| formula | space group | method | result |
|---|---|---|---|
| Mg3Ge | Fm-3m | GGA-PBEsol | unit cell volume (Z = 4) 329.8 Å³ |
| Li3UO4 | I4/mmm | GGA-PBE | unit cell volume (Z = 2) 171.2 Å³ |
| Ag5Cu2Au | Amm2 | MACE-MPA-0 (machine-learned potential) | unit cell volume 532.6 Å³; number of atoms in the cell 32 |
| tetragonal Mo5Si3 | - | r²SCAN+D4 | unit cell volume 451.5 Å³; number of atoms in the cell 32 |
| Cs2PbGeSb2 | Cm | HSE | unit cell volume (24 atoms) 959.8 Å³; volume per atom 39.99 Å³ |
| PdTe2 | P-3m1 | mBEEF | unit cell volume (Z = 1) 71.08 Å³; volume per atom 23.69 Å³ |
| CsLi2TaS4 | Ama2 | GGA-PBE | unit cell volume 966.7 Å³; number of atoms in the cell 32 |
| Cu | - | RPBE | unit cell volume 49.64 Å³; number of atoms in the cell 4 |
| perovskite MgNi3C | - | BEEF-vdW | unit cell volume 56.65 Å³; number of atoms in the cell 5 |
| Rb3TmY2Se6 | C2/m | r²SCAN+rVV10 | unit cell volume 715.9 Å³; number of atoms in the cell 24; volume per atom 29.83 Å³ |
| Na2PtO2 | Immm | PET-OMAD-S (machine-learned potential) | unit cell volume 136.3 Å³; number of formula units Z 2 |
| Ru2RhNi2Al5 | R-3m | SevenNet-l3i5 (machine-learned potential) | unit cell volume (hexagonal axes) 391.1 Å³; number of formula units Z 3 |
| RbCa2BrF4 | P4mm | r²SCAN+rVV10 | unit cell volume (Z = 1) 149.0 Å³ |
| InBiTe2 | R-3m | PET-OMat-S (machine-learned potential) | unit cell volume (hexagonal axes) 420.5 Å³; number of formula units Z 3 |
| Sr2TiSnO6 | P4/mmm | GGA-PBE | unit cell volume 130.7 Å³; number of atoms in the cell 10; volume per atom 13.07 Å³ |
| CuAu-ordered InGaSb2 | P-4m2 | GGA-PBE | unit cell volume 132.2 Å³; number of formula units Z 1 |